First-principles data

AlGaCa (space group P4/nmm, No. 129) | DFT-r2SCAN | mean Bader basin volume (Ca): 15.6 Å³ | mean Bader basin volume (Ga): 35.1 Å³ | mean Bader basin volume (Al): 15.6 Å³
PdSrBr4 (space group I-4m2, No. 119) | r²SCAN+rVV10 | mean Bader basin volume (Sr): 19.4 Å³ | mean Bader basin volume (Pd): 23.9 Å³ | mean Bader basin volume (Br): 36.4 Å³
MoLa2SiO8 (space group P2_1/c, No. 14) | DFT-r2SCAN | mean Bader basin volume (La): 17.8 Å³ | mean Bader basin volume (Mo): 9.8 Å³ | mean Bader basin volume (Si): 2.8 Å³ | mean Bader basin volume (O): 14.0 Å³
Na2YbC2O6F (space group C2/c, No. 15) | DFT-r2SCAN | mean Bader basin volume (Na): 9.0 Å³ | mean Bader basin volume (Yb): 11.8 Å³ | mean Bader basin volume (C): 3.2 Å³ | mean Bader basin volume (O): 15.8 Å³ | mean Bader basin volume (F): 15.6 Å³
Zn5Pt2Sr (space group Immm, No. 71) | DFT-r2SCAN | mean Bader basin volume (Sr): 19.0 Å³ | mean Bader basin volume (Pt): 25.1 Å³ | mean Bader basin volume (Zn): 16.0 Å³
SbTe2 (space group P-3m1, No. 164) | r²SCAN+rVV10 | mean Bader basin volume (Sb): 24.2 Å³ | mean Bader basin volume (Te): 35.6 Å³
Na4MgF6 (space group R-3c) | DFT-r2SCAN | mean Bader basin volume (Na): 8.3 Å³ | mean Bader basin volume (Mg): 4.2 Å³ | mean Bader basin volume (F): 15.8 Å³
Pt9CrZr2 (space group P4/mmm, No. 123) | DFT-r2SCAN | mean Bader basin volume (Zr): 11.3 Å³ | mean Bader basin volume (Cr): 10.0 Å³ | mean Bader basin volume (Pt): 17.5 Å³
Sn3In3Se8 (space group R-3m, No. 166) | r²SCAN+rVV10 | mean Bader basin volume (In): 20.8 Å³ | mean Bader basin volume (Sn): 21.8 Å³ | mean Bader basin volume (Se): 33.7 Å³
Ca2Al2O5 (space group Fmmm) | DFT-r2SCAN | mean Bader basin volume (Ca): 11.0 Å³ | mean Bader basin volume (Al): 3.5 Å³ | mean Bader basin volume (O): 14.6 Å³
layered perovskite lanthanum dititanate (space group P2_1, No. 4) | DFT-r2SCAN | mean Bader basin volume (La): 17.7 Å³ | mean Bader basin volume (Ti): 7.0 Å³ | mean Bader basin volume (O): 13.0 Å³
C2H7N3S (space group P21/c) | r²SCAN+rVV10 | mean Bader basin volume (C): 8.0 Å³ | mean Bader basin volume (H): 4.5 Å³ | mean Bader basin volume (N): 13.1 Å³ | mean Bader basin volume (S): 29.3 Å³
InLiCsBr3 (space group P2_1/m, No. 11) | r²SCAN+rVV10 | mean Bader basin volume (Cs): 38.4 Å³ | mean Bader basin volume (Li): 3.9 Å³ | mean Bader basin volume (In): 33.7 Å³ | mean Bader basin volume (Br): 42.5 Å³
SnGeO4 (space group Cmmm, No. 65) | DFT-r2SCAN | mean Bader basin volume (Sn): 9.4 Å³ | mean Bader basin volume (Ge): 6.4 Å³ | mean Bader basin volume (O): 12.0 Å³
Sn3FeY (space group Amm2, No. 38) | DFT-r2SCAN | mean Bader basin volume (Y): 17.1 Å³ | mean Bader basin volume (Fe): 16.0 Å³ | mean Bader basin volume (Sn): 29.1 Å³
CuYP2 (space group P4/nmm, No. 129) | DFT-r2SCAN | mean Bader basin volume (Y): 14.2 Å³ | mean Bader basin volume (Cu): 11.7 Å³ | mean Bader basin volume (P): 20.8 Å³
SnMnSc2C (space group P4/mmm, No. 123) | DFT-r2SCAN | mean Bader basin volume (Sc): 11.0 Å³ | mean Bader basin volume (Mn): 14.4 Å³ | mean Bader basin volume (Sn): 33.7 Å³ | mean Bader basin volume (C): 15.3 Å³
Mo3Te2Se7Br10 (space group P-1) | r²SCAN+rVV10 | mean Bader basin volume (Mo): 13.2 Å³ | mean Bader basin volume (Te): 23.8 Å³ | mean Bader basin volume (Se): 28.4 Å³ | mean Bader basin volume (Br): 36.9 Å³
NpPa3Cs2O12 (space group R-3m, No. 166) | DFT-r2SCAN | mean Bader basin volume (Cs): 42.7 Å³ | mean Bader basin volume (Pa): 15.9 Å³ | mean Bader basin volume (Np): 13.2 Å³ | mean Bader basin volume (O): 17.7 Å³
ZnPt2Mg3 (space group Cmmm, No. 65) | DFT-r2SCAN | mean Bader basin volume (Mg): 5.4 Å³ | mean Bader basin volume (Pt): 29.3 Å³ | mean Bader basin volume (Zn): 20.9 Å³
Pd3Au2Zn (space group Cmmm) | DFT-r2SCAN | mean Bader basin volume (Pd): 15.6 Å³ | mean Bader basin volume (Au): 17.6 Å³ | mean Bader basin volume (Zn): 11.3 Å³
UMgBa2Te5 (space group Cmc2_1, No. 36) | r²SCAN+rVV10 | mean Bader basin volume (Ba): 28.8 Å³ | mean Bader basin volume (Mg): 7.4 Å³ | mean Bader basin volume (U): 23.1 Å³ | mean Bader basin volume (Te): 47.4 Å³
KLi2VS4 (space group Ama2) | r²SCAN+rVV10 | mean Bader basin volume (K): 24.0 Å³ | mean Bader basin volume (Li): 3.5 Å³ | mean Bader basin volume (V): 9.6 Å³ | mean Bader basin volume (S): 37.7 Å³
TiZr4Hf2Sc (space group P4/mmm, No. 123) | DFT-r2SCAN | mean Bader basin volume (Sc): 13.2 Å³ | mean Bader basin volume (Hf): 28.7 Å³ | mean Bader basin volume (Zr): 22.9 Å³ | mean Bader basin volume (Ti): 17.0 Å³
In3Ru2Sc3 (space group P-62m, No. 189) | DFT-r2SCAN | mean Bader basin volume (Sc): 11.2 Å³ | mean Bader basin volume (Ru): 24.5 Å³ | mean Bader basin volume (In): 25.0 Å³
Ni2ScY (space group P4/mmm, No. 123) | DFT-r2SCAN | mean Bader basin volume (Y): 15.5 Å³ | mean Bader basin volume (Sc): 11.0 Å³ | mean Bader basin volume (Ni): 21.3 Å³
ZnMgS2 (space group Pna2_1, No. 33) | DFT-r2SCAN | mean Bader basin volume (Mg): 6.3 Å³ | mean Bader basin volume (Zn): 13.3 Å³ | mean Bader basin volume (S): 32.4 Å³
BaWF6 (space group C2/m) | r²SCAN+U | mean Bader basin volume (Ba): 23.3 Å³ | mean Bader basin volume (W): 11.6 Å³ | mean Bader basin volume (F): 14.3 Å³
AlFe2Sc6 (space group Immm, No. 71) | DFT-r2SCAN | mean Bader basin volume (Sc): 15.0 Å³ | mean Bader basin volume (Fe): 27.8 Å³ | mean Bader basin volume (Al): 37.6 Å³
C16H16Cl2O2Sn (space group Cc, No. 9) | r²SCAN+rVV10 | mean Bader basin volume (Sn): 15.7 Å³ | mean Bader basin volume (H): 7.0 Å³ | mean Bader basin volume (C): 11.1 Å³ | mean Bader basin volume (O): 15.7 Å³ | mean Bader basin volume (Cl): 30.4 Å³
Mn6GeSi (space group P4/mmm, No. 123) | DFT-r2SCAN | mean Bader basin volume (Mn): 11.5 Å³ | mean Bader basin volume (Ge): 15.9 Å³ | mean Bader basin volume (Si): 14.8 Å³
Tl3Tb5 (space group I4/mcm, No. 140) | DFT-r2SCAN | mean Bader basin volume (Tb): 22.6 Å³ | mean Bader basin volume (Tl): 39.5 Å³